NiHfGe in F-43m was studied in SCAN, where its lowest optical phonon at the zone centre (negative if imaginary) equals 202.1 cm⁻¹.

Al2ScN3 in I-4m2 (same cell size and shape as GaAl2N3) was studied in r2SCAN meta-GGA, where its hole mass (harmonic mean over directions) equals 1.667 m_e.

Within r2SCAN meta-GGA, Y5S7 in C2/m is found to have a mean ε2 of the transitions between bands from 800 to 2500 nm of 3.4, a mean absorption of a small sphere in water from 700 to 1350 nm of 10.6 μm² per μm³ and a mean absorption of a small sphere in water from 400 to 700 nm of 2.1 μm² per μm³.

LiFeCrF6 in P42nm was studied in DFT (PBE), where its density equals 3.68 g/cm³, its energy above competing phases equals 12 meV/atom and its cohesive energy equals 4.45 eV/atom.

Within DFT (PBEsol), TcZrP in P-62m is found to have an energy of formation of -1.16 eV/atom.

The (20-1) surface of Er2FeSi2 in C2/m was studied in RPBE, where its adsorption energy of H by RPBE equals -0.30 eV, its adsorption energy of CH3 by RPBE equals 0.47 eV and its adsorption energy of H less that of CH3 by RPBE equals -0.77 eV.

Within PBEsol, at 300 K with vibrations, AlCeSi2 in P-3m1 is found to have a volume at 300 K with vibrations by PBEsol of 19.92 Å³ per atom.

Within HSE06 hybrid DFT, cubic perovskite BaSiO3 in Pm-3m is found to have a theoretical band gap of 3.16 eV.